Calculated properties

Sr<sub>9</sub>Cu<sub>2</sub>Zn<sub>4</sub>O<sub>14</sub> (strontium copper zinc oxide) (C2/m), at 600 K by r2SCAN → κ<sub>L</sub> along a 1.8 W/m·K, b-axis lattice thermal conductivity 2.3 W/m·K, phonon thermal conductivity parallel to c 1.5 W/m·K
skutterudite rhodium triphosphide, n-type carriers by r²SCAN + SOC (remark: The undoped crystal's own electrons and holes change the coefficient by 10 μV/K or more up to 10²¹ per cm³ at 300 K, up to 10²¹ at 600 K and up to 10²¹ at 900 K, and the second set's often at heavier doping and lower temperature too. Those values hang on the overlap, and on giving electrons and holes the same relaxation time. r2SCAN can close a real gap. HSE06 gives these bands no gap) → thermoelectric power (TEP) at 300 K with doping of 1e+18 per cubic centimetre -25 μV/K, thermoelectric power (TEP) at 300 K with doping of 1e+19 per cubic centimetre -27 μV/K, thermoelectric power (TEP) at 300 K with doping of 1e+20 per cubic centimetre -40 μV/K, thermoelectric power (TEP) at 300 K with doping of 1e+21 per cubic centimetre -45 μV/K